With GGA-PBEsol, we obtain for Sr2PtIn6 (P-3m1) a volume of the unit cell of 228.2 Å³ and a number of atoms in the cell of 9. With optB88-vdW, we obtain for Ti2MoPd (P4/mmm) a volume of the unit cell (4 atoms) of 63.20 Å³. With r²SCAN+rVV10, we obtain for In2Ge3Sb2 (Imm2) a volume of the unit cell (Z = 4) of 816.8 Å³ and a volume per atom of 29.17 Å³. Calculations on Zn2Cd4Se3Te3 (Cm) with GGA-PBEsol yield a volume of the unit cell of 696.6 Å³ and a number of formula units Z of 2. Calculations on Pt7Sb (Fm-3m) with r²SCAN yield a volume of the unit cell of 509.1 Å³ and a number of formula units Z of 4. With rev-vdW-DF2, we obtain for AlBSb2 (Pmma) a volume of the unit cell (Z = 2) of 209.7 Å³ and a volume per atom of 26.22 Å³. With OFR2, we obtain for BaAgBr6 (C2/m) a volume of the unit cell (Z = 2) of 482.2 Å³. Calculations on CdHgSTe (P4/mmm) with RPBE yield a volume of the unit cell (4 atoms) of 101.8 Å³. With r²SCAN, we obtain for InGa2P3 (C2/m) a volume of the unit cell of 530.4 Å³ and a number of atoms in the cell of 24. Calculations on SrMg4O5 (Cmcm) with r²SCAN yield a volume of the unit cell (160 atoms) of 1701 Å³ and a volume per atom of 10.63 Å³. Calculations on Co2Fe4TeSe5 (Pmm2) with r²SCAN yield a volume of the unit cell of 273.0 Å³ and a number of atoms in the cell of 12. Calculations on zinc monoselenide (ZnSe) (P3m1) with PET-OMAD-S (machine-learned potential) yield a volume of the unit cell (Z = 8) of 358.0 Å³. Calculations on PdPtF8 (C2) with r²SCAN+rVV10 yield a volume of the unit cell of 243.2 Å³, a number of atoms in the cell of 20 and a volume per atom of 12.16 Å³. Calculations on Cu2HgIn2SeS4 (Cm) with GGA-PBEsol yield a volume of the unit cell (Z = 2) of 445.6 Å³. With GGA-PBE, we obtain for BaPdPb (P63/mmc) a volume of the unit cell (Z = 2) of 192.9 Å³ and a volume per atom of 32.15 Å³. Calculations on MgAl2HfO6 (R3) with SevenNet-l3i5 (machine-learned potential) yield a volume of the unit cell (hexagonal axes, 30 atoms) of 299.2 Å³ and a volume per atom of 9.972 Å³. With r²SCAN+rVV10, we obtain for Sb2Po2Te (P-3m1) a volume of the unit cell of 172.9 Å³ and a number of atoms in the cell of 5. Calculations on velikite (Cu2HgSnS4) with PET-OMat-S (machine-learned potential) yield a volume of the unit cell (Z = 2) of 350.0 Å³. Calculations on TaNbVC2 (R3m) with r²SCAN yield a volume of the unit cell (hexagonal axes, Z = 3) of 179.5 Å³. With r²SCAN, we obtain for Mo3Te4 (R-3) a volume of the unit cell (hexagonal axes) of 1110 Å³ and a number of atoms in the cell of 42. With r²SCAN, we obtain for ZrIrGe (Pnma) a volume of the unit cell of 201.2 Å³ and a number of atoms in the cell of 12. Calculations on α-sodium metathioantimonite with r²SCAN yield a volume of the unit cell of 389.8 Å³ and a number of formula units Z of 4. Calculations on Sc2Co5ZnB2 (P4/mbm) with r²SCAN yield a volume of the unit cell of 222.4 Å³ and a number of formula units Z of 2. With r²SCAN+SOC, we obtain for ZnWO4 (P21/c) a volume of the unit cell (Z = 2) of 133.2 Å³ and a volume per atom of 11.10 Å³.